Q: What does DFT-r2SCAN give for VIr2Al8 [Immm, #71]?
A: The states at the Fermi level per eV per atom of its element (V 3d) is 0.46, the states at the Fermi level per eV per atom of its element (Ir 5d) is 0.14 and the states at the Fermi level per eV per atom of its element (Al 3p) is 0.084.

Q: What does DFT-r2SCAN give for GaAl2N3 [Cm, #8]?
A: The largest shear thickness coupling k2 is 4.1 %, the largest clamped film e31f is 0.83 C/m² and the largest harvesting figure is 7.9 GPa.

Q: What does DFT-r2SCAN give for NiPd5Au2 [Pbam, #55]?
A: The sizes of spin moments (with spin-orbit coupling, Ni) is 1.23 μB, the sizes of spin moments (with spin-orbit coupling, Pd) is 0.13 μB and the net spin moment (with spin-orbit coupling) is 1.82 μB per formula unit.

Q: What does DFT-r2SCAN give for LiPd6In2B [Fm-3m, #225]?
A: The density is 9.63 g/cm³, the energy above competing phases is 289 meV/atom, the cohesive energy is 3.97 eV/atom and the states at Fermi level is 0.39 per eV per atom.